Ag3 Au2 Ca2 (No. 12) by r²SCAN => energy above hull 43 meV/atom, cohesive energy 3.26 eV/atom, states at Fermi level 0.32 per eV per atom, unenhanced Sommerfeld coefficient 5.32 mJ/(mol K²), density 8.69 g/cm³, formation energy with spin-orbit coupling -0.456 eV/atom
Pd5Zn2As (Pbam) by r²SCAN => energy above hull 0.0 meV/atom, cohesive energy 3.77 eV/atom, states at Fermi level 0.34 per eV per atom, unenhanced Sommerfeld coefficient 6.48 mJ/(mol K²), density 10.47 g/cm³
B2 Ca3 Ni7 (No. 166) by r²SCAN => energy above hull 0.0 meV/atom, cohesive energy 4.58 eV/atom, states at Fermi level 0.21 per eV per atom, unenhanced Sommerfeld coefficient 6.0 mJ/(mol K²), density 5.79 g/cm³
As1 Nb1 O3 (No. 2) by PET-MAD, harmonic, on a structure that the potential relaxed and DFT didn't => ratio of the lowest phonon gap's upper edge to its lower (1 if there is no gap) by a learned potential 1, zero-point energy by a learned potential 60.6 meV per atom, vibrational entropy at 298 K by a learned potential 112.5 J/(mol K)
K2 N2 Rh1 (No. 164) by r²SCAN => energy above hull 0.0 meV/atom, cohesive energy 3.50 eV/atom, states at Fermi level 0.20 per eV per atom, unenhanced Sommerfeld coefficient 2.35 mJ/(mol K²), density 3.07 g/cm³
C2 Nb4 Sn1 (No. 63), element: Nb by r2SCAN, harmonic, at constant volume => harmonic heat capacity at 298 K by r2SCAN 145.6 J/(mol K)
Ge4 La3 Ni2 Pd2 (No. 71) by r²SCAN => energy above hull 0.0 meV/atom, cohesive energy 4.95 eV/atom, states at Fermi level 0.65 per eV per atom, unenhanced Sommerfeld coefficient 16.9 mJ/(mol K²), density 7.71 g/cm³
Al4 Au3 Ca2 Ni1 (No. 115) by r²SCAN => energy above hull 94 meV/atom, cohesive energy 3.97 eV/atom, states at Fermi level 0.46 per eV per atom, unenhanced Sommerfeld coefficient 10.8 mJ/(mol K²), density 7.23 g/cm³, formation energy with spin-orbit coupling -0.647 eV/atom